First-principles data

BiInTe [Pnma], electrons; HSE06 + SOC; maximum S²σ/τ at 300 K for abs(S) ≥ 100 μV/K: 5.3 ×10¹⁰ W/(m K² s)
bismuth trisulfide [C2/m], electrons; r2SCAN + SOC (remark: The undoped crystal's own electrons and holes change the coefficient by 10 μV/K or more up to 10¹⁸ per cm³ at 600 K and up to 10¹⁹ at 900 K, and the second set's often at heavier doping and lower temperature too. Those values hang on the gap, and on giving electrons and holes the same relaxation time. r2SCAN usually makes a gap too narrow. HSE06 gives these bands a gap of 0.62 eV); maximum power factor divided by relaxation time at 300 K: 2.8 ×10¹⁰ W/(m K² s); maximum power factor divided by relaxation time at 600 K: 7.8 ×10¹⁰ W/(m K² s); maximum power factor divided by relaxation time at 900 K: 13 ×10¹⁰ W/(m K² s)
potassium palladium(II) chloride [P4/mmm], holes; r2SCAN + SOC; maximum power factor divided by relaxation time at 300 K: 13 ×10¹⁰ W/(m K² s); maximum power factor divided by relaxation time at 600 K: 17 ×10¹⁰ W/(m K² s); maximum power factor divided by relaxation time at 900 K: 16 ×10¹⁰ W/(m K² s)
In$_{2}$Se$_{2}$S [I4$_{1}$md], holes; r2SCAN + SOC; maximum power factor divided by relaxation time at 300 K: 15 ×10¹⁰ W/(m K² s); maximum power factor divided by relaxation time at 600 K: 37 ×10¹⁰ W/(m K² s); maximum power factor divided by relaxation time at 900 K: 48 ×10¹⁰ W/(m K² s)
Cu$_{2}$MgSe$_{2}$ [R$\bar{3}$m], electrons; HSE06 + SOC; maximum power factor divided by relaxation time at 300 K: 1.3 ×10¹⁰ W/(m K² s); maximum power factor divided by relaxation time at 600 K: 3.7 ×10¹⁰ W/(m K² s); maximum power factor divided by relaxation time at 900 K: 6.6 ×10¹⁰ W/(m K² s)
YAg$_{3}$S$_{3}$ [R$\bar{3}$], holes; r2SCAN + SOC; maximum power factor divided by relaxation time at 300 K: 23 ×10¹⁰ W/(m K² s); maximum power factor divided by relaxation time at 600 K: 35 ×10¹⁰ W/(m K² s); maximum power factor divided by relaxation time at 900 K: 39 ×10¹⁰ W/(m K² s)
Bi$_{2}$Se$_{2}$S [R3m], electrons; HSE06 + SOC; maximum power factor divided by relaxation time at 300 K: 2.1 ×10¹⁰ W/(m K² s); maximum power factor divided by relaxation time at 600 K: 6.6 ×10¹⁰ W/(m K² s); maximum power factor divided by relaxation time at 900 K: 12 ×10¹⁰ W/(m K² s)
Sr$_{3}$AlAs$_{3}$ [Cmce], electrons; HSE06 + SOC; maximum S²σ/τ at 300 K for abs(S) ≥ 100 μV/K: 2.9 ×10¹⁰ W/(m K² s); maximum S²σ/τ at 600 K for abs(S) ≥ 100 μV/K: 11 ×10¹⁰ W/(m K² s)
Ba2ZnMoO6 [Fm-3m], electrons; HSE06 + SOC; maximum power factor divided by relaxation time at 300 K: 16 ×10¹⁰ W/(m K² s); maximum power factor divided by relaxation time at 600 K: 37 ×10¹⁰ W/(m K² s); maximum power factor divided by relaxation time at 900 K: 46 ×10¹⁰ W/(m K² s)
Zn$_{2}$SnGeAs$_{4}$ [I$\bar{4}$], electrons; HSE06 + SOC; maximum S²σ/τ at 300 K for abs(S) ≥ 100 μV/K: 0.88 ×10¹⁰ W/(m K² s)
Tl$_{2}$AlF$_{5}$ [Cmcm], holes; HSE06 + SOC; maximum power factor divided by relaxation time at 300 K: 6.4 ×10¹⁰ W/(m K² s); maximum power factor divided by relaxation time at 600 K: 17 ×10¹⁰ W/(m K² s); maximum power factor divided by relaxation time at 900 K: 26 ×10¹⁰ W/(m K² s)
Ag2MgGeTe4 [I-42m], holes; HSE06 + SOC; maximum power factor divided by relaxation time at 300 K: 5.2 ×10¹⁰ W/(m K² s); maximum power factor divided by relaxation time at 600 K: 21 ×10¹⁰ W/(m K² s); maximum power factor divided by relaxation time at 900 K: 40 ×10¹⁰ W/(m K² s)